RbK2TeF in P4/mmm was studied in r2SCAN+rVV10 shifted to the HSE06 gap, where its energy at which direct absorption first reaches 1 per micrometre equals 3.31 eV, its theoretical energy difference ΔE (absorption onset minus band gap) equals 0.07 eV, its energy at which direct absorption first reaches 10 per micrometre equals 3.91 eV, its direct-transition absorption coefficient α(589 nm) equals 0.00 per μm and its ideal solar cell efficiency η (thickness L = 0.5 μm, direct absorption) equals 2.2 %.
Within DFT-r2SCAN, CaF2 in Pnma is found to have an electron occupation of the 2p subshell per fluorine atom of 5.8 and a band center ε_2p − E_VBM of occupied F states of -1.14 eV.
Within r2SCAN with HSE06 band edges, V_As in ZnBeGe2As4 in I-4 (remark: further charges may be stable) is found to have a 0–0 transition energy for electron capture starting from charge state 0 of 0.80 eV, a lattice relaxation energy for electron capture by the 0 charge state of 0.20 eV, an avg. phonon energy (e⁻ capture at q = 0) of 26 meV, a S (Huang–Rhys, lower bound) for e⁻ capture at q = 0 of 7.6, a classical NMP barrier (e⁻ capture, initial charge state 0) of 0.46 eV and a peak emission energy Eem for electron capture at charge 0 (if radiative) of 0.60 eV.
Within r2SCAN+rVV10, P-3m1 MgI2(0001) on Pnma YCrO3(110) is found to have a W_sep of 0.29 J m-2, a d_min (film–substrate) of 3.15 Å and an interface dipole Δ of -0.03 eV.
Within r2SCAN+rVV10, PdCs2I2Cl2 in Pmm2 is found to have a distance to the convex hull of 53 meV per atom, a cohesion energy of 3.05 eV/atom, a crystallographic density Dx of 3.96 g/cm3 and a heat of formation with spin-orbit effects included of -1.394 eV/atom.
Within DFT-r2SCAN, amorphous Ni-Zr-Nb (32 at.% Zr and 13 at.% Nb, balance Ni) (remark: a learned potential made the glass) is found to have a dens. of 7.999 g/cm3 and a formation energy of -0.265 eV/atom.
Within DFT-HSE06, Ba4LiZn in P4/mmm is found to have an incompressibility of 11 GPa.
Within DFT-r2SCAN, Y2WO6 (yttrium tungsten oxide) in P42/mnm (T/K = 600) is found to have a median mean free path of heat-carrying phonons of 8.9 nm, a median speed of heat-carrying phonons of 3.0 km s⁻¹ and a median relaxation time τ of the heat carriers of 2.3 ps.
HfZr6In5 in P2/m was studied in DFT-r2SCAN, where its ε′(633 nm) equals 0.30 and its dielectric loss factor ε″ at 633 nm wavelength equals 19.
Within DFT-r2SCAN, Mg6PtSn2 intermetallic in Immm is found to have an ε′(633 nm) of -3.5 and a dielectric loss factor ε″ at 633 nm wavelength of 9.6.
Within r2SCAN+U, Mg3CoO4 (magnesium cobalt oxide) in Cmmm is found to have a net magnetization of 0.0 μ_B/atom.
Within r2SCAN+rVV10, Zr5Te6(10-11) on top of LaP(100) is found to have a d_min (film–substrate) of 2.65 Å and an interface dipole Δ of 0.620 eV.
WMoPt4 intermetallic in P4/mmm was studied in DFT-r2SCAN, where its NN Mo–Pt separation equals 2.73 Å and its NN W–Pt separation equals 2.73 Å.
Within DFT-r2SCAN, NaB(OH)4 in P212121 (remark: signs depend on the cell's orientation) is found to have a nonlinear optical coefficient d14 of -0.12 pm/V.
Sr3Fe2SnO9 (strontium iron tin oxide) in P-3m1 was studied in DFT-PBEsol, where its volume per atom equals 12 Å³/atom.
ScAgBaSeS2 in Cmcm was studied in DFT-r2SCAN, where its high-frequency dielectric constant ε∞ equals 6.82, its phonon contribution to the static permittivity equals 20.8, its refractive index (RI) equals 2.61, its birefringence δ equals 0.278, its reflectivity below the band gap equals 0.199 and its electronic polarizability equals 22.7 Å³ per formula unit.